First-principles data

Calculations on intermetallic GdCdGa [No. 189] with DFT (r2SCAN) yield a maximum integrated spin magnetization within an atomic sphere of 7.17 μ_B.

Calculations on Ti₂CrNiIr₂Al₂ [No. 115] with DFT (r2SCAN) yield a first-neighbor distance r(Ir–Al) of 2.59 Å, a first-neighbor distance r(Ni–Al) of 2.59 Å, a first-neighbor distance r(Ti–Ir) of 2.61 Å, a first-neighbor distance r(Ti–Ni) of 2.61 Å and a first-neighbor distance r(Ti–Cr) of 2.62 Å.

Calculations on intermetallic Mn₂Ni [No. 62] with DFT (r2SCAN) yield an EFG Vzz (Ni) of -1.49 ×10²¹ V/m², an EFG asymmetry (Ni) of 0.38, an abs(CQ) for Ni of 5.84 MHz and a max. NQR freq. (Ni) of 2.99 MHz.

Calculations on ZnCrP₂O₇ [No. 2] with hybrid DFT (HSE06) yield a calculated smallest valence-to-conduction band separation at the same k-point of 3.70 eV.

With hybrid DFT (HSE06), we obtain for the nickel aluminum germanide NiAlGe [No. 216] a calculated bandgap of 0.0 eV.

With DFT (r2SCAN), we obtain for ordered K₁.₅Na₁.₅NO₄ [No. 60] an energy above the ground-state hull of 0.0 meV atom⁻¹, a cohesive energy of 3.55 eV/atom and a D_calc of 2.80 g/cc.

Calculations on B2 TiRu [Pm-3m] (-4.5% uniaxial strain along [111]) with hybrid DFT (HSE06) (remark: without LO-TO splitting) yield a highest Γ-point phonon frequency of 269 1/cm.

Calculations on the calcium magnesium palladium germanide CaMgPd₂Ge₂ [No. 164] with DFT (r2SCAN) yield an ε2 at 0.5 eV excluding the intraband (Drude) term of 13, an ε2 at 0.75 eV excluding the intraband (Drude) term of 43, an ε2 at 1 eV excluding the intraband (Drude) term of 22, an ε2 at 1.25 eV excluding the intraband (Drude) term of 16, an ε2 at 1.5 eV excluding the intraband (Drude) term of 13 and an ε2 at 2 eV excluding the intraband (Drude) term of 11.

With DFT-PBEsol, we obtain for intermetallic NbPt [No. 166] (remark: doubtful) an average electron speed at the Fermi level of 5.883 10⁵ m/s.

Calculations on plutonium trichloride (PuCl₃) [No. 176] with BLYP+U yield a maximum spin magnetic moment on a single atom of 5.120 μ_B.

With DFT (r2SCAN), we obtain for crystalline AlRu on a-Al₂O₃ (remark: a learned potential made the glass) a vacuum work function of the separated metal slab of 4.516 eV and a work of adhesion Wad for rigid separation of 2.124 J/m^2.

Calculations on RbNaAg2Br4 [I222] with r²SCAN+rVV10 yield an energy above the ground-state hull of 57 meV atom⁻¹, a cohesive energy of 2.89 eV/atom and a D_calc of 4.41 g/cc.

With PET-OMAD-S+D3(BJ) (machine-learned potential), we obtain for a neutral Se-on-S antisite in Sr3SSe2 [P-3m1] (24-atom cell, from the pure elements) a ΔEf of 0.5 eV.

Calculations on AgPS₃ [No. 136] with r²SCAN+rVV10 yield a m*_DOS (electrons) of 3.4 m0, a NC (300 K) of 1.5e+20 cm⁻³, an energy difference between the first and second conduction bands of 0.00 eV, a hole effective mass of 2.4 m0, an effective hole mass for density of states calculations of 5.1 m0 and an effective valence band density of states (300 K) of 2.9e+20 cm⁻³.

With hybrid DFT (HSE06), we obtain for the Mg–B complex (MgSi–BSi) in alpha-quartz silica [No. 154] (remark: B_Si–Mg_Si(-3) may not be converged) a net spin moment at charge -3 of 0 μ_B.

With r²SCAN+rVV10 with HSE06 band edges, we obtain for Pm3̄m PdCu₃(110) on a Pnma Ca₂SiO₄(010) substrate (remark: this method failed a lab check: a barrier's change between two metals on one substrate) an n-type Schottky barrier height of 2.07 eV and a p-type Schottky barrier height of 3.86 eV.

With r²SCAN+D3(BJ), we obtain for C₇H₅NS₅ [No. 2] (-1% uniaxial strain along [100]) a unit-cell parameter a of 3.962 Å, a unit-cell edge length b of 10.28 Å, a c-axis length of 12.11 Å, a D_calc of 1.782 g/cc, an average nearest-neighbor distance ⟨dNN⟩ of 1.340 Å and a minimum distance from S to its nearest neighbors of 1.352 Å.

With DFT (r2SCAN), we obtain for Ba₃O₂(PO₄) [No. 8] an energy above the ground-state hull of 115 meV atom⁻¹, a cohesive energy of 5.45 eV/atom and a D_calc of 4.68 g/cc.

Calculations on the niobium gallium carbide Nb₄GaC₂ [No. 166] with DFT (r2SCAN) yield a superconducting pairing gap of 0.14 meV, a superconducting gap spread of 50 %, a London penetration depth λL of 54 nm, a coherence length in the superconducting state of 510 nm, a γ (with electron-phonon mass enhancement) of 11 mJ/(K² mol of formula units) and a total DOS at the Fermi level (both spins) of 0.45 per eV per atom.

With DFT (r2SCAN), we obtain for intermetallic LaAg₁₀Zn₂ [No. 69] a ρ(300 K) for 8 nm × 8 nm wire (r2SCAN, SOC-corrected where applicable) of 31.2 μΩ·cm, a Drude relaxation time at 300 K of 11.3 fs, a Ziman resistivity ρe-ph at T = 77 K (r²SCAN plus SOC correction, if any) of 4.19 μΩ·cm, an unscreened plasma frequency ωp from the r²SCAN functional of 4.67 eV, a r2SCAN phonon-limited temperature coefficient of resistivity α at 300 K with any correction for spin-orbit coupling of 0.344 % per K and a ρ_max/ρ_min over directions (r2SCAN, SOC-corrected where applicable) of 1.70.

Calculations on the titanium niobium vanadium telluride TiNb₃VTe₄ [No. 8] (double counting: fixed, bands: pbesol, kelvin: 600) with PBEsol+DMFT at 600 K with a fixed double counting yield a spectral weight on magnetic ions normalised to the total at the poorer edge of the DMFT energy gap, assigned 0 if there is no gap or a broad band sets it of 0.00 %.

Calculations on Hf2Sn [Cmmm] (+1% biaxial strain in the (100) plane) with PET-OMat-S (machine-learned potential) yield an average volume per atom of 22 Å^3/atom.

With rVV10, we obtain for Hf₂SnSe₄Te₂ [No. 156] a C33 of 38.32 GPa, a C44 of 6.35 GPa and a polycrystalline Poisson's ratio ν (Hill average) of 0.297.

Calculations on monolayer WSi2N4 on MoSi2(110) with r²SCAN+rVV10 yield a work of adhesion W_adh for rigid separation of 0.397 J/m^2, a vertical separation dz at the interface of 3.48 Å, a contact work function of 4.16 eV and a vacuum level (VL) shift due to the added sheet of -0.491 eV.

Calculations on PNO2F6 [C2/m] with HSE06+D3(BJ) yield a calculated direct gap Eg,dir of 5.673 eV.

Calculations on Y₄BiPTe₂ [No. 10] with r²SCAN+rVV10 yield an average volume per atom of 28 Å^3/atom.

With r²SCAN+rVV10 shifted to the HSE06 gap, we obtain for the cesium yttrium zinc telluride CsYZnTe₃ [No. 63] an a-axis refractive index at 589 nm of 2.91, a refractive index along the b axis at 589 nm of 2.61 and a refractive index for 589 nm light polarised parallel to the c-axis of 2.86.

Calculations on YbMoO4Cl [P-1] with r²SCAN and HSE06 yield a low-frequency dielectric constant of 9.

Calculations on a Fm3̄m Ag(110)/Pnma LaScO₃(001) junction with r²SCAN+rVV10 (remark: this method failed a lab check: work of separation) yield an interface separation energy of 0.959 J/m^2.

Calculations on the Y–Sr complex (YZr–SrZr) in monoclinic zirconia [No. 14] with DFT (r2SCAN) yield an Eb ((Sr_Zr-Y_Zr)³⁻ formed from Sr_Zr²⁻ + Y_Zr⁻, energy cost of separating the pair) of -0.29 eV.

With r²SCAN+rVV10, we obtain for Ge–Te–Se glass (18 at.% Ge, 44 at.% Te and 38 at.% Se) (remark: a learned potential made the glass) a harmonic cV at 100 K of 0.189 J/(g K), a harmonic cV at 150 K of 0.217 J/(g K), a harmonic cV at 200 K of 0.230 J/(g K), a harmonic cV at 250 K of 0.237 J/(g K), a harmonic cV at 300 K of 0.241 J/(g K) and a harmonic cV at 400 K of 0.245 J/(g K).

With DFT (LDA), we obtain for intermetallic Ta₃Ag [No. 65] (at 8 GPa) an average volume per atom of 16 Å^3/atom.